Sc2PuS4 (No. 63)
functional: r²SCAN
energy above the convex hull: 2 meV per atom
E_coh: 5.51 eV per atom
electronic density of states at the Fermi level N(E_F): 0.43 per eV per atom
Sommerfeld parameter γ from the bare DOS at E_F: 7.07 mJ/(mol K²)
theoretical density: 5.28 g/cm³
formation energy E_f calculated with spin–orbit coupling (SOC): -2.190 eV per atom

V2CrPd6 (No. 69)
functional: r²SCAN
energy above the convex hull: 15 meV per atom
E_coh: 4.41 eV per atom
electronic density of states at the Fermi level N(E_F): 0.67 per eV per atom
Sommerfeld parameter γ from the bare DOS at E_F: 14.13 mJ/(mol K²)
theoretical density: 10.02 g/cm³

EuI2F (No. 194)
functional: r2SCAN+rVV10
energy above the convex hull: 55 meV per atom
E_coh: 3.86 eV per atom
electronic density of states at the Fermi level N(E_F): 1.26 per eV per atom
Sommerfeld parameter γ from the bare DOS at E_F: 11.88 mJ/(mol K²)
theoretical density: 5.98 g/cm³
formation energy E_f calculated with spin–orbit coupling (SOC): -2.327 eV per atom

ScCoPtGa (No. 216), (110) surface, film 6.5 angstroms in thickness
functional: PBEsol+DMFT
Sommerfeld constant: 13.728 mJ/(mol K²)

Yb6Mn23 (No. 225)
functional: r²SCAN
energy above the convex hull: 0.0 meV per atom
E_coh: 3.05 eV per atom
electronic density of states at the Fermi level N(E_F): 0.84 per eV per atom
Sommerfeld parameter γ from the bare DOS at E_F: 57.7 mJ/(mol K²)
theoretical density: 7.42 g/cm³
formation energy E_f calculated with spin–orbit coupling (SOC): -0.084 eV per atom

LaYSc2 (No. 225)
functional: r²SCAN
energy above the convex hull: 84 meV per atom
E_coh: 3.94 eV per atom
electronic density of states at the Fermi level N(E_F): 1.16 per eV per atom
Sommerfeld parameter γ from the bare DOS at E_F: 10.96 mJ/(mol K²)
theoretical density: 4.42 g/cm³

Nd2(SO4)3 (No. 15)
functional: r²SCAN
S_vib(50 K): 31 J/(mol K)
S_vib(100 K): 100 J/(mol K)
S_vib(200 K): 224 J/(mol K)
S_vib(298 K): 323 J/(mol K)
S_vib(600 K): 547 J/(mol K)
S_vib(1000 K): 743 J/(mol K)
experiment: standard entropy = 289 J/(mol K) (298 K)

ScSnSbS5 (P21/m)
functional: PET-MAD, harmonic, on a structure that the potential relaxed and DFT didn't
edge ratio ν_high/ν_low of the lowest-lying vibrational band gap predicted by an ML potential (1 for a gapless spectrum): 1
ZPE (MLIP): 37.2 meV per atom
vibrational entropy at 298 K from a machine-learning potential: 248.8 J/(mol K)

LaMn9Si4 (No. 140)
functional: r²SCAN
energy above the convex hull: 39 meV per atom
E_coh: 4.04 eV per atom
electronic density of states at the Fermi level N(E_F): 0.66 per eV per atom
Sommerfeld parameter γ from the bare DOS at E_F: 22.0 mJ/(mol K²)
theoretical density: 6.11 g/cm³

Ca5Mn4O9 (No. 8)
functional: r2SCAN+U
isochoric molar heat capacity at 50 K: 45 J/(mol K)
isochoric molar heat capacity at 100 K: 162 J/(mol K)
isochoric molar heat capacity at 200 K: 319 J/(mol K)
isochoric molar heat capacity at 298 K: 380 J/(mol K)
isochoric molar heat capacity at 600 K: 430 J/(mol K)
isochoric molar heat capacity at 1000 K: 441 J/(mol K)

Ba3Zn2Ga4 (No. 187)
functional: r2SCAN+rVV10, harmonic, at constant volume
harmonic heat capacity C_V at 298 K (r2SCAN): 218.7 J/(mol K)

NiRu3Co2 (No. 38)
functional: PBEsol+DMFT
Sommerfeld constant: 36.348 mJ/(mol K²)